Calculated properties

Y2MgVO6 (space group P21/c, monoclinic), (001) surface plane, outermost layer 2 O, subsurface MgV, from the bulk band edges | hybrid DFT (HSE06) | surface electron affinity (EA) 3.06 eV
BaYCuS3 (space group Cmcm, orthorhombic), +3.38% shear strain between [001] and [010] | hybrid DFT (HSE06) | calculated lowest direct bandgap 2.397 eV | strain energy 0.807 meV per atom | shearing stress 0.352 GPa
PbMoO3(SeO3) (space group P-1) | DFT (r2SCAN) | m_h* at 11° from [101] 1.7 m₀ | m_h* (3° from b) 2.4 m₀ | m* of holes at 25° from the a-axis 15 m₀
VW2Al8 (space group C2/m, monoclinic) | DFT (r2SCAN) | average Bader volume of V 14.8 Å^3 | average Bader volume of W 32.3 Å^3 | average Bader volume of Al 10.4 Å^3
rhombohedral barium titanate (11-20) on a cubic germanium telluride (100) substrate | r²SCAN+rVV10 | work of separation 0.52 J/m² | smallest cross-interface atomic separation 1.95 Å | interfacial dipole -1.13 eV
AlPdNiIn (space group F-43m) | DFT (PBEsol) | formation energy per atom -0.46 eV per atom
olivine-type LiFeAsO4 | r²SCAN+U | elastic modulus c11 137 GPa | elastic modulus c12 62.1 GPa | elastic modulus c13 54.3 GPa | elastic modulus c22 177 GPa | elastic modulus c23 42.7 GPa | elastic modulus c33 176 GPa
RbAg5S3 (space group P-62c, hexagonal) | DFT (r2SCAN) | formation energy per atom -0.40 eV per atom
LiPb2B5O10 (space group P21/m, monoclinic) | r²SCAN shifted to the HSE06 gap + spin-orbit coupling | direct-transition absorption onset at α = 1 × 10⁴ cm⁻¹ 4.87 eV | calculated absorption edge offset above E_g 0.41 eV | direct-transition absorption onset at α = 10 × 10⁴ cm⁻¹ 5.09 eV | direct absorption coefficient at 589 nm 0.00 per μm | ideal solar conversion efficiency of a 0.5 micron thick PV cell without phonon-assisted absorption 0.0 %
amorphous Si3N4, Yb substitutional on Si (Yb_Si), mean over sites | hybrid DFT (HSE06) (remark: this method failed its lab check in oxides; a learned potential made the glass) | ε(0/-) − E_v 0.80 eV | E_c − ε(0/-) 3.41 eV | ε(-/2-) − E_v 3.82 eV | E_c − ε(-/2-) 0.39 eV
C4H6N6Se3 (space group C2/c) | r²SCAN+D3(BJ) (remark: doubtful) | hole eff. mass (directional harmonic avg.) 1.903 m₀
RbK2Cu3AsP (space group R3m) | DFT (r2SCAN) | ε_s 10.4
BaYAgTeSe2 (space group Cmcm, orthorhombic) | HSE06 + spin-orbit coupling | Seebeck coefficient S_a of the undoped material at 900 K -47 μV K⁻¹ | intrinsic Seebeck coefficient along the b axis at 900 K -641 μV K⁻¹ | undoped c-axis Seebeck coefficient at 900 K 413 μV K⁻¹
orthorhombic Ni3Sb | DFT (r2SCAN) | net magnetization 0.00 μ_B/atom
ErIrGe2 (space group Immm, orthorhombic) | DFT (r2SCAN) | N(E_F) with SOC 0.29 per eV per atom
anti-bixbyite Mg3N2, Mg interstitial (Mg_i) | hybrid DFT (HSE06) (remark: further charges may be stable) | ε(2+/+) − E_v 2.62 eV | E_c − ε(2+/+) 0.13 eV | ε(+/0) − E_v 2.72 eV | E_c − ε(+/0) 0.03 eV
Au3Cd (space group I4/mmm) | DFT (r2SCAN) | real part of the dielectric constant at a wavelength of 633 nm -13 | dielectric loss factor ε″ at 633 nm wavelength 4.8
NaBaFe2F9 (space group P21/c, monoclinic) | r²SCAN+U | net magnetization 0.00 μ_B/atom
CaYNb2O7 (space group Imma) | r²SCAN shifted to the HSE06 gap | n(0) 2.27 | ε_inf 5.14 | refractive index n (λ = 589 nm) 2.10 | static electronic birefringence 0.089 | birefringence Δn at 589 nm 0.093 | direct-transition absorption onset at α = 1 × 10⁴ cm⁻¹ 1.32 eV
FrPdTe (space group C2/m, monoclinic) | r²SCAN+rVV10 | V_zz at the Fr nucleus -11.4 ×10²¹ V/m² | EFG asymmetry (Fr) 0.13 | V_zz at the Pd nucleus 4.63 ×10²¹ V/m² | EFG asymmetry (Pd) 0.82 | magnitude of e²qQ/h at the Pd site 73.8 MHz | highest Pd NQR frequency 20.1 MHz
Na2CuBr4 (space group C2/m, monoclinic) | r²SCAN+rVV10 | nearest-neighbour Cu–Br distance 2.43 Å | nearest-neighbour Na–Br distance 2.86 Å
sodalite-type MgO | DFT (r2SCAN) | mass density 2.327 g cm⁻³ | mean nearest-neighbour (NN) spacing 1.968 Å | a 5.567 Å | mean Mg-site bond distance (CN = 4) 1.968 Å [experiment: MgO (periclase, Fm-3m): density 3.6 g/cm³ (298 K)]
ZnInAsSe (space group R3m) | r²SCAN + spin-orbit coupling (remark: The undoped crystal's own electrons and holes change the coefficient by 10 μV/K or more up to 10¹⁹ per cm³ at 900 K, and the second set's often at heavier doping and lower temperature too. Those values hang on the gap, and on giving electrons and holes the same relaxation time. r2SCAN usually makes a gap too narrow. HSE06 gives these bands a gap of 0.90 eV) | relaxation-time-normalized electrical conductivity of the undoped crystal at 300 K 2.1e-05 ×10¹⁸ per Ω m s | relaxation-time-normalized electrical conductivity of the undoped crystal at 600 K 0.012 ×10¹⁸ per Ω m s | relaxation-time-normalized electrical conductivity of the undoped crystal at 900 K 0.13 ×10¹⁸ per Ω m s
Ru (space group Fm-3m, cubic) | r²SCAN+DMFT at 600 K with a fixed double counting, paramagnetic, with an assumed rate for phonons (remark: with mostly assumed scattering) | DMFT-calculated specific electrical resistance at 600 K 6.00 μΩ cm | thermoelectric power calculated within DMFT at 600 K -4.5 μV K⁻¹